Calculated properties

Compound & Symmetry & System & Theory & Remark & Electron effective mass m* [m0] \\
\hline
Tl2AgRhCl6 & Fm-3m & - & r²SCAN & - & 0.45 \\
C12H19Cl3O2 & P21 & - & r²SCAN+rVV10 & - & 12.00 \\
KRbTlI3 & C2/c & - & r²SCAN & doubtful & 0.45 \\
LiAg2Br3 & Cc, monoclinic & - & r²SCAN+rVV10 & - & 0.33 \\
In2Al4P5As & P3m1 & - & GGA-PBEsol & - & 0.33 \\
Er6CoBr10 & P-1 & - & r²SCAN+rVV10 & - & 7.50 \\
SrMgO2 & P3_121, trigonal & - & LDA & - & 0.38 \\
caesium pentafluorotellurate(IV) & Pnma, orthorhombic & - & r²SCAN & - & 1.10 \\
C6H9ClN2O6S & P21 & - & r²SCAN+rVV10 & - & 2.80 \\
Ga5Al3Se5S3 & P3m1, trigonal & at 4.5 GPa & TASK & - & 0.72 \\
C12H12Cl4N2Pt & P-1, triclinic & - & r²SCAN+rVV10 & - & 2.40 \\
Ti3SeBr4Cl3 & P3, trigonal & - & r²SCAN+U+rVV10 & - & 12.00 \\
SrLaON & P4/mmm, tetragonal & - & r²SCAN & - & 0.40 \\
CaSnO3 & R-3 & -1.5% biaxial strain in the (0001) plane & PBEsol+D3(BJ) & - & 0.37 \\
Ba3CaSe4 & Cmmm & - & HSE06 & doubtful & 0.41 \\
KInPaCl6 & P-31c, trigonal & - & r²SCAN+rVV10 & - & 24.00 \\
SrCaPb2Cl8 & P2/m, monoclinic & - & r²SCAN+rVV10 & - & 0.74 \\
CaZnSbF & P4/nmm & - & r²SCAN & - & 0.20 \\
Pb2Lu2O5 & P4/mmm, tetragonal & - & SOGGA & - & 0.22 \\
C12H9Br2IN2Zn & P-1, triclinic & - & r²SCAN+rVV10 & - & 5.50 \\
MgFeF4 & Cmmm, orthorhombic & - & r²SCAN+U & - & 4.00 \\
CrI2·2H2O & C2/m, monoclinic & - & r²SCAN+U+rVV10 & - & 1.60 \\
C12H10Cl2N2Zn & P-1, triclinic & - & r²SCAN+rVV10 & - & 5.70 \\
CrVO3 & P1 & - & r²SCAN+U & - & 25.00 \\